Calculated properties

Crystal  Space group  Case  Functional  Remark  Result
Y2Pt3ZnGa4  P-4m2  -  DFT-r2SCAN  -  Vzz at the Y nucleus 5.38 ×10²¹ V/m²; asymmetry parameter η of the Y EFG tensor 0.07
Cd2 I1 Li1 O6  R-3, rhombohedral  -  DFT-r2SCAN  -  V/N 11.6 Å^3/atom
Mg2Pd2Au  C2/m  -  DFT-r2SCAN  -  N(EF) 0.32 per eV per atom
C₁₁H₉ClN₂  P-1, triclinic  -  r²SCAN+rVV10  -  C 2p orbital occupancy per atom 2.8; C 2p-band center vs. VBM (occupied states) -5.56 eV; H 1s orbital occupancy per atom 0.7; H 1s-band center vs. VBM (occupied states) -6.72 eV; N 2p orbital occupancy per atom 3.7; N 2p-band center vs. VBM (occupied states) -5.23 eV
Be3 Cu8 O16 Zn1  P-4m2, tetragonal  -  DFT-HSE06  -  calculated band gap 1.57 eV
TlCuCl2F  I4/mcm  -  DFT-r2SCAN  -  magnetic moment 0.00 μB per atom
CmSe₂  P4/nmm, tetragonal  substitutional bromine impurity at the selenium site (8-fold site), 1 in 16  HISS  doubtful  total spin magnetic moment of the cell 55.22 Bohr magnetons
Al3 Cu2 Sr4  C2/m, monoclinic  -  HSEsol  -  calculated band gap 0.00 eV
F4 La2 S1  P4₂/mnm, tetragonal  -  DFT-r2SCAN  -  Vzz at the La nucleus 7.87 ×10²¹ V/m²; asymmetry parameter η of the La EFG tensor 0.42; abs(CQ) for La 39.2 MHz; highest nuclear quadrupole resonance frequency of lanthanum 8.25 MHz; Vzz at the S nucleus 1.33 ×10²¹ V/m²; asymmetry parameter η of the S EFG tensor 0.16
chalcopyrite CdSiAs2  I-42d  -  DFT-r2SCAN  -  electron Fröhlich parameter αe 0.102; e⁻ polaron binding energy 2.8 meV; electron-polaron mass m_pol 0.079 mₑ; hole polaron coupling constant (Froehlich alpha) 0.175; polaron binding energy Ep (holes) 4.7 meV; average longitudinal optical (LO) phonon energy 27 meV
F6 Mn3 S2 Si1  C2, monoclinic  -  r²SCAN+U and HSE06  -  elastic stiffness C44 38.8 GPa; elastic stiffness C55 25.1 GPa; elastic stiffness C66 27.1 GPa; elastic stiffness C15 6.3 GPa; elastic stiffness C25 -3.8 GPa; elastic stiffness C35 7.2 GPa
zeta-Ta₄C₃  R-3m, rhombohedral  no spin  DFT-r2SCAN  -  density 14.69 g/cc; atomization energy per atom 8.48 eV/atom; density of states at the Fermi energy 0.199 per eV per atom